Simulation summary

With r²SCAN, we obtain for Y6Ir2In (Immm) a distance to the convex hull of 19 meV per atom, a cohesive energy of 5.27 eV atom⁻¹, a density of states at the Fermi energy of 0.70 per eV per atom, a γ$_{bare}$ of 14.85 mJ/(mol K²), a crystallographic density D$_{x}$ of 7.23 g cm⁻³ and a formation energy E$_{f}$ calculated with spin–orbit coupling (SOC) of -0.670 eV atom⁻¹.
With r²SCAN, we obtain for Ta7Mo (Cmmm) a distance to the convex hull of 17 meV per atom, a cohesive energy of 7.72 eV atom⁻¹, a density of states at the Fermi energy of 1.10 per eV per atom, a γ$_{bare}$ of 20.80 mJ/(mol K²), a crystallographic density D$_{x}$ of 15.97 g cm⁻³ and a formation energy E$_{f}$ calculated with spin–orbit coupling (SOC) of -0.053 eV atom⁻¹.
In experiments on RhTe2 (pyrite, Pa-3), the density is 8.84 g/cm³ (polycrystal). Calculations on RhTe$_{2}$ (C2/m, #12) with r²SCAN yield a distance to the convex hull of 0.0 meV per atom, a cohesive energy of 3.80 eV atom⁻¹, a density of states at the Fermi energy of 0.20 per eV per atom, a γ$_{bare}$ of 1.44 mJ/(mol K²), a crystallographic density D$_{x}$ of 8.22 g cm⁻³ and a formation energy E$_{f}$ calculated with spin–orbit coupling (SOC) of -0.460 eV atom⁻¹.
Calculations on PdSbO$_{4}$ (Cmmm, #65) with r²SCAN yield a distance to the convex hull of 34 meV per atom, a cohesive energy of 4.02 eV atom⁻¹, a density of states at the Fermi energy of 0.19 per eV per atom, a γ$_{bare}$ of 2.64 mJ/(mol K²), a crystallographic density D$_{x}$ of 6.98 g cm⁻³ and a formation energy E$_{f}$ calculated with spin–orbit coupling (SOC) of -1.014 eV atom⁻¹.
Calculations on BaV$_{8}$O$_{16}$ (P-1, #2) with r²SCAN yield a distance to the convex hull of 0.0 meV per atom, a cohesive energy of 6.15 eV atom⁻¹, a density of states at the Fermi energy of 0.25 per eV per atom, a γ$_{bare}$ of 15.0 mJ/(mol K²) and a crystallographic density D$_{x}$ of 4.65 g cm⁻³.
Measurements on Fe3C (Pnma) find a Sommerfeld coefficient of 6.24 mJ/(mol K²) and a density of 7.66 g/cm³ (cementite, specific gravity, phase in cast iron). Calculations on cementite (Fe$_{3}$C) (Pnma, #62) with r²SCAN yield a distance to the convex hull of 157 meV per atom, a cohesive energy of 5.25 eV atom⁻¹, a density of states at the Fermi energy of 0.59 per eV per atom, a γ$_{bare}$ of 5.52 mJ/(mol K²) and a crystallographic density D$_{x}$ of 7.75 g cm⁻³.
With r²SCAN, we obtain for SrPdAsO$_{6}$ (P312, #149) a distance to the convex hull of 96 meV per atom, a cohesive energy of 4.32 eV atom⁻¹, a density of states at the Fermi energy of 0.32 per eV per atom, a γ$_{bare}$ of 6.84 mJ/(mol K²) and a crystallographic density D$_{x}$ of 5.09 g cm⁻³.
With r²SCAN, we obtain for Fe$_{4}$NiAl$_{5}$ (Pmmm, #47) a distance to the convex hull of 46 meV per atom, a cohesive energy of 4.42 eV atom⁻¹, a density of states at the Fermi energy of 0.50 per eV per atom, a γ$_{bare}$ of 11.7 mJ/(mol K²) and a crystallographic density D$_{x}$ of 5.57 g cm⁻³.
Calculations on Rb$_{2}$Mg$_{5}$Pb$_{3}$ (I4/mmm, #139) with r²SCAN yield a distance to the convex hull of 0.0 meV per atom, a cohesive energy of 2.08 eV atom⁻¹, a density of states at the Fermi energy of 0.38 per eV per atom, a γ$_{bare}$ of 9.0 mJ/(mol K²), a crystallographic density D$_{x}$ of 4.86 g cm⁻³ and a formation energy E$_{f}$ calculated with spin–orbit coupling (SOC) of -0.248 eV atom⁻¹.
Calculations on Mg$_{3}$Ag (P6$_{3}$cm, #185) with r²SCAN yield a distance to the convex hull of 5 meV per atom, a cohesive energy of 2.13 eV atom⁻¹, a density of states at the Fermi energy of 0.30 per eV per atom, a γ$_{bare}$ of 2.88 mJ/(mol K²) and a crystallographic density D$_{x}$ of 3.64 g cm⁻³.
With r²SCAN, we obtain for La$_{2}$Ru$_{2}$CP$_{2}$ (C2/m, #12) a distance to the convex hull of 19 meV per atom, a cohesive energy of 6.00 eV atom⁻¹, a density of states at the Fermi energy of 0.53 per eV per atom, a γ$_{bare}$ of 8.82 mJ/(mol K²) and a crystallographic density D$_{x}$ of 7.14 g cm⁻³.
With r²SCAN+rVV10, we obtain for Co$_{2}$TaSe$_{3}$ (P2$_{1}$/m, #11) a distance to the convex hull of 75 meV per atom, a cohesive energy of 4.91 eV atom⁻¹, a density of states at the Fermi energy of 0.04 per eV per atom, a γ$_{bare}$ of 0.60 mJ/(mol K²), a crystallographic density D$_{x}$ of 7.54 g cm⁻³ and a formation energy E$_{f}$ calculated with spin–orbit coupling (SOC) of -0.501 eV atom⁻¹.
Calculations on BaPt2GaSn (P4/nmm) with r²SCAN yield a distance to the convex hull of 55 meV per atom, a cohesive energy of 4.74 eV atom⁻¹, a density of states at the Fermi energy of 0.65 per eV per atom, a γ$_{bare}$ of 7.60 mJ/(mol K²), a crystallographic density D$_{x}$ of 10.41 g cm⁻³ and a formation energy E$_{f}$ calculated with spin–orbit coupling (SOC) of -0.809 eV atom⁻¹.
As measured, Au5Sn (ζ', hcp, R32) has a density of 17.08 g/cm³. As measured, Au5Sn (ζ′, hcp, R32) has a formation enthalpy of -34.8 kJ/mol, or -0.0601 eV/atom. Calculations on Au$_{5}$Sn (Cmmm, #65) with r²SCAN yield a distance to the convex hull of 60 meV per atom, a cohesive energy of 3.38 eV atom⁻¹, a density of states at the Fermi energy of 0.29 per eV per atom, a γ$_{bare}$ of 4.08 mJ/(mol K²), a crystallographic density D$_{x}$ of 16.55 g cm⁻³ and a formation energy E$_{f}$ calculated with spin–orbit coupling (SOC) of 0.024 eV atom⁻¹.
Calculations on La$_{2}$RhIrGe$_{2}$ (Pmc2$_{1}$, #26) with r²SCAN yield a distance to the convex hull of 49 meV per atom, a cohesive energy of 5.61 eV atom⁻¹, a density of states at the Fermi energy of 0.51 per eV per atom, a γ$_{bare}$ of 7.20 mJ/(mol K²), a crystallographic density D$_{x}$ of 9.57 g cm⁻³ and a formation energy E$_{f}$ calculated with spin–orbit coupling (SOC) of -0.912 eV atom⁻¹.
With r²SCAN, we obtain for Pd$_{3}$SbO$_{8}$ (R-3m, #166) a distance to the convex hull of 109 meV per atom, a cohesive energy of 3.78 eV atom⁻¹, a density of states at the Fermi energy of 0.29 per eV per atom, a γ$_{bare}$ of 8.2 mJ/(mol K²), a crystallographic density D$_{x}$ of 5.80 g cm⁻³ and a formation energy E$_{f}$ calculated with spin–orbit coupling (SOC) of -0.653 eV atom⁻¹.
With r²SCAN, we obtain for MgCo$_{2}$ (P6$_{3}$/mmc, #194) a distance to the convex hull of 18 meV per atom, a cohesive energy of 3.70 eV atom⁻¹, a density of states at the Fermi energy of 0.61 per eV per atom, a γ$_{bare}$ of 4.29 mJ/(mol K²) and a crystallographic density D$_{x}$ of 5.96 g cm⁻³.
Calculations on Ti$_{6}$C$_{5}$O (C2/m, #12) with r²SCAN yield a distance to the convex hull of 0.0 meV per atom, a cohesive energy of 7.09 eV atom⁻¹, a density of states at the Fermi energy of 0.26 per eV per atom, a γ$_{bare}$ of 7.3 mJ/(mol K²) and a crystallographic density D$_{x}$ of 5.00 g cm⁻³.
Calculations on La$_{2}$MnCuN (P4/mmm, #123) with r²SCAN yield a distance to the convex hull of 50 meV per atom, a cohesive energy of 4.60 eV atom⁻¹, a density of states at the Fermi energy of 0.75 per eV per atom, a γ$_{bare}$ of 8.80 mJ/(mol K²) and a crystallographic density D$_{x}$ of 6.58 g cm⁻³.
With r²SCAN, we obtain for YNi$_{2}$RuB (P4/mmm, #123) a distance to the convex hull of 28 meV per atom, a cohesive energy of 5.63 eV atom⁻¹, a density of states at the Fermi energy of 0.16 per eV per atom, a γ$_{bare}$ of 1.95 mJ/(mol K²) and a crystallographic density D$_{x}$ of 8.01 g cm⁻³.
With r²SCAN, we obtain for LuPtAs (P6$_{3}$/mmc, #194) a distance to the convex hull of 54 meV per atom, a cohesive energy of 5.56 eV atom⁻¹, a density of states at the Fermi energy of 0.20 per eV per atom, a γ$_{bare}$ of 1.44 mJ/(mol K²), a crystallographic density D$_{x}$ of 12.78 g cm⁻³ and a formation energy E$_{f}$ calculated with spin–orbit coupling (SOC) of -1.244 eV atom⁻¹.
With r²SCAN, we obtain for Sr4Ag2In (R-3m) a distance to the convex hull of 69 meV per atom, a cohesive energy of 2.47 eV atom⁻¹, a density of states at the Fermi energy of 0.63 per eV per atom, a γ$_{bare}$ of 10.36 mJ/(mol K²) and a crystallographic density D$_{x}$ of 4.62 g cm⁻³.
With r²SCAN, we obtain for GaAl2C (R-3m) a distance to the convex hull of 106 meV per atom, a cohesive energy of 4.43 eV atom⁻¹, a density of states at the Fermi energy of 0.10 per eV per atom, a γ$_{bare}$ of 0.96 mJ/(mol K²) and a crystallographic density D$_{x}$ of 3.85 g cm⁻³.
Calculations on Ba$_{2}$ReO$_{3}$N (Cmcm, #63) with r²SCAN yield a distance to the convex hull of 0.0 meV per atom, a cohesive energy of 5.73 eV atom⁻¹, a density of states at the Fermi energy of 0.32 per eV per atom, a γ$_{bare}$ of 5.25 mJ/(mol K²), a crystallographic density D$_{x}$ of 8.07 g cm⁻³ and a formation energy E$_{f}$ calculated with spin–orbit coupling (SOC) of -2.163 eV atom⁻¹.